Simulation summary

r²SCAN gives RuScY₂ (Pnma) a zz component of the Y electric-field-gradient tensor in its principal axis system of -5.42 ×10²¹ V/m², an asymmetry parameter of the electric field gradient at Y of 0.90, a zz component of the Sc electric-field-gradient tensor in its principal axis system of -2.96 ×10²¹ V/m², an asymmetry parameter of the electric field gradient at Sc of 0.01, a magnitude of the Sc quadrupole coupling constant of 15.7 MHz and a highest nuclear quadrupole resonance frequency of scandium of 3.37 MHz.
r²SCAN predicts that Al₂GaPd₆ (P4₂/mnm) has a zz component of the Ga electric-field-gradient tensor in its principal axis system of 2.86 ×10²¹ V/m², an asymmetry parameter of the electric field gradient at Ga of 0.01, a magnitude of the Ga quadrupole coupling constant of 11.8 MHz, a highest nuclear quadrupole resonance frequency of gallium of 5.91 MHz, a zz component of the Al electric-field-gradient tensor in its principal axis system of -0.85 ×10²¹ V/m² and an asymmetry parameter of the electric field gradient at Al of 0.47.
r²SCAN predicts that zircon-type VScO₄ (I4₁/amd) has a zz component of the Sc electric-field-gradient tensor in its principal axis system of 4.46 ×10²¹ V/m², an asymmetry parameter of the electric field gradient at Sc of 0.00, a magnitude of the Sc quadrupole coupling constant of 23.7 MHz, a highest nuclear quadrupole resonance frequency of scandium of 5.08 MHz, a zz component of the V electric-field-gradient tensor in its principal axis system of -3.26 ×10²¹ V/m² and an asymmetry parameter of the electric field gradient at V of 0.00.
r²SCAN predicts that Zr₂Sc₃Sb₃ (P6₃/mcm) has a zz component of the Sc electric-field-gradient tensor in its principal axis system of -2.11 ×10²¹ V/m², an asymmetry parameter of the electric field gradient at Sc of 0.24, a magnitude of the Sc quadrupole coupling constant of 11.2 MHz, a highest nuclear quadrupole resonance frequency of scandium of 2.40 MHz, a zz component of the Zr electric-field-gradient tensor in its principal axis system of -0.63 ×10²¹ V/m² and an asymmetry parameter of the electric field gradient at Zr of 0.00.